DFT results

HSE06 + SOC gives holes in Pb7SnTe8 (Fm-3m) a max. power factor/τ (T = 300 K) of 54 ×10¹⁰ W/(m K² s), a max. power factor/τ (T = 600 K) of 90 ×10¹⁰ W/(m K² s) and a max. power factor/τ (T = 900 K) of 110 ×10¹⁰ W/(m K² s).
r2SCAN+U+rVV10 predicts that CoNpI6 (C2/m) has a magnetic moment per atom of 0.00 μB per atom.
DFT (r2SCAN) predicts that TbMnO3 (terbium manganite) (Pnma) (remark: 4f moments left out) has a largest local moment of 3.23 μB, a saturation magnetisation μ_0M_s of 0.00 T and a magnetic energy difference ΔE = E_other − E_FM (lowest-energy other order) of -6 meV per magnetic atom.
DFT (r2SCAN) predicts that SiBPN4 (R3) has a frequency of the highest polar LO mode of 1538 cm^-1.
r2SCAN+rVV10 gives HgGa2Se2 (R-3m) a volume of 26.4 Å3/atom.
DFT (r2SCAN) predicts that the (110) surface of RhNiCuZn (F-43m) (8.2 Å film) has an average nearest-neighbor distance of 2.495 Å, a geometric slab thickness excluding atomic radii of 6.589 Å and a minimum nearest-neighbour distance of 2.481 Å.
r2SCAN+rVV10 gives In5S4 (Pa-3) a density-of-states mass of conduction electrons of 9.8 mₑ, an effective density of states in the conduction band at 300 K of 7.7e+20 cm⁻³, an energy difference between the first and second conduction bands of 0.00 eV, a hole effective mass of 2.9 mₑ, a hole density-of-states effective mass of 5.3 mₑ and an effective density of states in the valence band at 300 K of 3.1e+20 cm⁻³.
DFT (r2SCAN) gives Ca2CdO3 (P-3m1) an elastic tensor component C13 of 79.64 GPa, an elastic tensor component C33 of 209.0 GPa, an elastic tensor component C44 of 62.46 GPa, a Poisson's ratio from the Hill-averaged bulk and shear moduli of 0.277, a speed of sound (longitudinal, polycrystalline) of 6.626 km s⁻¹ and a polycrystalline shear wave velocity of 3.683 km s⁻¹.
DFT (PBEsol) gives Ti8Co7Ir (I4/mmm) a volume of 13.0 Å3/atom.
DFT (r2SCAN) predicts that Zr5In3S (P63/mcm) has a CIELAB lightness L* of 75, a CIE a* of 1, a CIE 1976 b* coordinate of 3 and a chroma (C*_ab) of 3.
WC gives the (110) surface of Ni3In4 (C2/m) (11.6 Å film) a near-Fermi-level density of states (DOS, window half-width ≈ 0.2 eV) of 0.610 states/eV per atom.
r2SCAN+rVV10 predicts that the rhombohedral MoS2(0001)/hexagonal CdSe(10-10) interface has a work of interfacial separation of 0.26 J m⁻², a shortest interatomic distance across the interface of 3.32 Å and an interfacial dipole of -0.12 eV.
hybrid DFT (HSE06) predicts that chlorine incorporated on the oxygen site (Cl_O) in melt-quenched amorphous O-Sr-Ti (20 at.% Sr and 20 at.% Ti, balance O) (site-averaged, electron reservoir at the VBM and atomic reservoirs of Cl2 and O2 molecules) (remark: this method failed its lab check; a learned potential made the glass; the carrier often lies away from the defect) has a formation energy of the -1 charge state of 6.62 eV.
r2SCAN+rVV10 gives the cubic AgCl(110)/orthorhombic Sc2Se3(001) interface a work of interfacial separation of 1.18 J m⁻², a shortest interatomic distance across the interface of 2.63 Å and an interfacial dipole of 0.722 eV.
r2SCAN+rVV10 predicts that CaY6Te8 (Fm-3m) has a d_NN(Y–Te) of 3.07 Å and a d_NN(Ca–Te) of 3.15 Å.
DFT (r2SCAN) gives the (100) surface of Mn3Sn2 (Pnma) (ending in Sn over MnSn) an E_vac − E_F of 4.49 eV.
DD-RSH-CAM gives a nitrogen-site vacancy (V_N) in BaSi6N8 (Imm2) (Wyckoff position 4c at (0.22, 0, 0.54)) a (2-/-) charge transition level above the VBM of 4.87 eV, a (2-/-) charge transition level below the CBM of 0.53 eV, a (3-/2-) charge transition level above the VBM of 5.20 eV and a (3-/2-) charge transition level below the CBM of 0.19 eV.
DFT (r2SCAN) gives GdCuO2 (R-3m) a magnetic moment per atom of 0.00 μB per atom.
hybrid DFT (HSE06) gives an yttrium–vacancy defect pair (Y_Al–V_Al) in sapphire (aluminum oxide) (remark: the host may rearrange around Y_Al–v_Al(+3); Y_Al–v_Al can rearrange into a lower defect; v_Al(+3) can rearrange into a lower defect; the host may rearrange around v_Al(+3); v_Al can rearrange into a lower defect) a pairing energy (Fermi energy at the valence band edge, positive means attraction) of 0.52 eV.
HSE06+BSE predicts that Ba2ScNbO6 (C2/m) (constrained to the Sr2ScNbO6 lattice) has a binding energy E_bind of the lowest momentum-direct exciton of 0.470 eV and a BSE refractive index at 589 nm of 2.325.
DFT (r2SCAN) predicts that Nb2Ni9Zn (P4/mmm) has an interband imaginary permittivity ε″ at 3 eV of 23 and an interband imaginary permittivity ε″ at 5 eV of 7.9.
DFT (PBEsol) predicts that Co2GeS4 (I-42m) has a lowest zone-center optical phonon frequency (negative if imaginary) of 103.5 cm^-1.
r2SCAN+D3(BJ) predicts that La2ScSbTe6 (Cm) has a D_calc of 5.605 g/cm3, an average nearest-neighbor distance of 2.962 Å, an a of 21.07 Å, a b lattice parameter of 4.405 Å, a unit cell dimension c of 7.772 Å and a β angle of the conventional unit cell of 96.32 degrees.
r2SCAN+rVV10 predicts that Cs2NaYbI6 (Fm-3m) has an electric field gradient V_zz at Cs of -0.22 ×10²¹ V/m², a cesium electric field gradient (EFG) asymmetry parameter of 0.00, an abs(C_Q) for Cs of 0.018 MHz, a frequency of the uppermost Cs NQR line of 0.004 MHz, an electric field gradient V_zz at Na of 0.02 ×10²¹ V/m² and an electric field gradient V_zz at I of 13.2 ×10²¹ V/m².